Compound & Symmetry & Functional & Remark & M_tot [μB per formula unit] \\
\hline
orthorhombic TlAuUS₃ & Cmcm & r²SCAN+rVV10 & - & 0.00 \\
orthorhombic Sc₂B₃C & Cmcm & r²SCAN & - & 0.00 \\
tetragonal Co₃Fe₂Ni₅ & P4/mmm & WC & another spin order may be lower & 14.38 \\
LaFeIrSn2 & I-4m2 & MS-PBEl & not the ground state & 2.55 \\
tetragonal VWSn₂ & I4mm & r²SCAN & the magnetic order is undecided & 0.00 \\
monoclinic BaCuBS₃ & C2/m & r²SCAN & - & 0.00 \\
Ag3Mg8Al3S14 & C2/m & HSEsol & - & 0.00 \\
MnFe3B4 & Pmm2 & HSE & - & 9.17 \\
orthorhombic MgMnPt₂ & Cmmm & HSE & other calculations of this phase find no net moment & 4.71 \\
monoclinic WS₄ & Pc & r²SCAN+rVV10 & - & 0.00 \\
Pr2Ni3Ge5 & Ibam & GGA-PBEsol & 4f moments left out & 0.00 \\
rhombohedral Li₂SiTeO₆ & R3 & r²SCAN & - & 0.00 \\
cubic NaNd₂Ir₃O₁₁ & Pn3̄ & r²SCAN & 4f moments left out & 0.00 \\
cubic Ba₂RuFeO₆ & Fm3̄m & r²SCAN+rVV10 & other calculations of this phase find no net moment & 8.00 \\
rhombohedral AgBiHgI₆ & R3 & r²SCAN+rVV10 & - & 0.00 \\
SrPbCu4O4 & P21/c & r²SCAN+U & - & 0.00 \\